- Al1 Hf1 Pt1(11-21) slab in P-62m: RPBE adsorption energy of intact CO (RPBE) -1.50 eV